CsIn3 [I-4m2] by r2SCAN => bulk modulus 25 GPa
LiYO2 [P4/nmm] by PBEsol => bulk modulus 120 GPa
CsAuS [Cmcm] by r²SCAN+rVV10 => bulk modulus 19 GPa
Rb2AgGaAs2 [Ibam] by r²SCAN+rVV10 => bulk modulus 29 GPa
CoPd2Sn4 [R-3m] by r2SCAN => bulk modulus 94 GPa
Ca2MgRh4P3 [P-4m2] by r2SCAN => bulk modulus 136 GPa
RuZn3 [Pm-3m] by r2SCAN => bulk modulus 160 GPa
VNi7Ge2 [I4/mmm] by MACE-MPA-0 (machine-learned potential) => bulk modulus 159 GPa
ScPdAs [F-43m] by r2SCAN => bulk modulus 118 GPa
Mg4MnSe5 [I-4] by r²SCAN+rVV10 => bulk modulus 52 GPa
ScHfNb4 [P-3m1] by PBEsol => bulk modulus 137 GPa
C13H13CuN3O3 [P21] by r²SCAN+rVV10 => bulk modulus 13 GPa
La3Y2 [R-3m] by r2SCAN => bulk modulus 28 GPa
V3Ta2Al [P4/mmm] by r2SCAN => bulk modulus 176 GPa
ThSnN [P4/nmm] by r²SCAN+rVV10 => bulk modulus 81 GPa
CsSrH3 [Pm-3m] by r2SCAN => bulk modulus 21 GPa
Ba2ZrWO6 [I4/mmm] by r²SCAN+U => bulk modulus 173 GPa
KGaSe2 [C2/c] by PBEsol => bulk modulus 16 GPa
MnFePdNi [P2/m] by r2SCAN (remark: not the ground state) => bulk modulus 154 GPa
Rh3InSnSe2 [R-3m] by r2SCAN => bulk modulus 110 GPa
Hf3CoIrCuAl3 [P-6] by r2SCAN => bulk modulus 159 GPa
CsLaPbF6 [P31c], P3-ordered, unlike-pair fraction 100% by PET-MAD-S 1.6 (machine-learned potential) => bulk modulus 53 GPa
Zr4GeAs [P4/mcc] by r2SCAN => bulk modulus 130 GPa
TiCuAl2 [P4/mmm] by PBEsol => bulk modulus 126 GPa
K4(CO3)2·3H2O [C2/c] by r²SCAN+rVV10 => bulk modulus 38 GPa
Au2ZnAl6 [Immm] by r2SCAN => bulk modulus 106 GPa
BaSO4 [Pnma] by BEEF-vdW => bulk modulus 47 GPa [observed: bulk modulus = 58.2 GPa (barite, single crystal, 298 K, adiabatic)]
cubic double perovskite Ba2BiSbO6 by r2SCAN => bulk modulus 134 GPa
In2GaF5 [I4mm] by r²SCAN+rVV10 => bulk modulus 16 GPa
NaY2Te3 [Immm] by r²SCAN+rVV10 => bulk modulus 49 GPa
V2MnSi [Ama2] by r2SCAN => bulk modulus 150 GPa
C10H17Br2N3 [P21] by r²SCAN+rVV10 => bulk modulus 13 GPa